Ba2SrY3Ag3Sn3 [Imm2] by r2SCAN+rVV10 => DOS within ~0.4 eV of EF 0.527 states/eV per atom
tetragonal AuLiPd₆Pt₄ [I4/mmm, No. 139] by HSE12s => DOS within ~0.4 eV of EF 0.862 states/eV per atom
Ca3YIn12 [P4/mmm] by BEEF-vdW (remark: doubtful) => DOS within ~0.4 eV of EF 0.490 states/eV per atom
trigonal C₃Nb₅W [P3m1, No. 156], neutral niobium on the tungsten site, 36 atoms per supercell by SOGGA11 => DOS within ~0.4 eV of EF 0.457 states/eV per atom
tetragonal Au₃Ge₄La₂Mn [P4̄m2, No. 115] by hybrid DFT (HSE06) => DOS within ~0.4 eV of EF 0.248 states/eV per atom, spin polarization near the Fermi level 8.76 %, maximum site-projected spin moment 4.314 μ_B
tetragonal AgGaPt₂ [P4/mmm, No. 123] by BLYP => DOS within ~0.4 eV of EF 0.255 states/eV per atom
tetragonal AsMnPd₅ [P4/mmm, No. 123] by hybrid DFT (HSE06) => DOS within ~0.4 eV of EF 0.230 states/eV per atom, spin polarization near the Fermi level 21.60 %, maximum site-projected spin moment 4.521 μ_B
monoclinic Ag₃CdIn₄Sr₄ [Pm, No. 6] by DFT (PBEsol) => DOS within ~0.4 eV of EF 0.515 states/eV per atom, polycrystalline shear modulus in the Voigt-Reuss-Hill approximation 20.91 GPa, VRH-averaged elastic modulus E 54.30 GPa, maximum zone-centre vibrational frequency of the computational cell 150.7 cm^-1, excess enthalpy over a mechanical mixture of Imm2 SrAgIn and Imm2 SrCdIn -3.472 meV/atom, Poisson's ratio νH in the Hill approximation 0.298
rhombohedral Al₅Mo [R3̄c, No. 167] by DFT (r2SCAN) => DOS within ~0.4 eV of EF 0.257 states/eV per atom
rhombohedral Ag₃Ca₄Cu₃Ga₂ [R3̄m, No. 166], (1,1) superlattice by OFR2 => DOS within ~0.4 eV of EF 0.491 states/eV per atom
Sr3PdGa3 [P-1], neutral H interstitial, 28-atom cell by GAM => DOS within ~0.4 eV of EF 0.701 states/eV per atom
rocksalt vanadium monocarbide by MS2 => DOS within ~0.4 eV of EF 0.544 states/eV per atom
tetragonal Ag₈Ca₁₁Ga₄La [I4/mmm, No. 139] by r2SCAN+SOC => DOS within ~0.4 eV of EF 0.629 states/eV per atom
hexagonal C₂Ti₃V [P6₃/mmc, No. 194] by SCAN+rVV10 => DOS within ~0.4 eV of EF 0.694 states/eV per atom
gamma-molybdenum monocarbide by hybrid DFT (HSE06) => DOS within ~0.4 eV of EF 0.167 states/eV per atom
orthorhombic CaMg₂Pt [Pnma, No. 62], lithium dopant on a magnesium site, substitution level 1/16 by OFR2 => DOS within ~0.4 eV of EF 0.483 states/eV per atom